Computed values

SrMg4Ge3 in P4/mmm, tetragonal; PET-OMAD-S (machine-learned potential); cell volume V (Z = 1): 178.6 Å³; volume per atom: 22.33 Å³
Pd6Bi in R-3m, rhombohedral; r²SCAN; unit cell volume (hexagonal axes, Z = 3): 340.8 Å³
Na2RuP in P4/nmm, tetragonal; r²SCAN; volume of the unit cell (8 atoms): 178.0 Å³
Y4Co2InGa3 in Cm, monoclinic; GGA-PBEsol; volume of the unit cell: 407.0 Å³; number of formula units Z: 2
Pd2Ni5 in Immm, orthorhombic; MACE-MPA-0 (machine-learned potential); volume of the unit cell: 172.0 Å³; number of atoms in the cell: 14; volume per atom: 12.29 Å³
triclinic bismuth nickel oxide; r2SCAN+U; unit cell volume (Z = 4): 236.6 Å³
Y2RhPd in I4/mmm, tetragonal; BEEF-vdW; unit-cell volume (8 atoms): 169.6 Å³
NaMg2Al2PTe4 in P21; r²SCAN; volume of the conventional unit cell (Z = 2): 609.0 Å³
Ca2ZrSnS6 in P21/c; PET-OMat-S (machine-learned potential); conventional cell volume: 452.3 Å³; number of formula units Z: 2
Sr4TeSe3 in Pm-3m; GGA-PBEsol; unit-cell volume (8 atoms): 252.4 Å³
PbAs2O6 in P-31m, trigonal; DFT-LDA; volume of the conventional unit cell: 114.6 Å³; number of formula units Z: 1; volume per atom: 12.73 Å³
CdSiN2 in I-42d; SOGGA; unit-cell volume: 187.1 Å³; number of atoms in the cell: 16; volume per atom: 11.69 Å³
Cu2BeSnTe4 in I-4, tetragonal; HSE06+D3; cell volume: 411.7 Å³; number of atoms in the cell: 16
LiScCu2 in Fm-3m, cubic; GGA-PBE; cell volume V: 247.2 Å³; number of formula units Z: 4
Zr9Ta7N24 in R3, rhombohedral; r²SCAN; unit cell volume (hexagonal axes, Z = 3): 1490 Å³
RhPtAs in F-43m, cubic; r²SCAN; cell volume V: 193.4 Å³; number of formula units Z: 4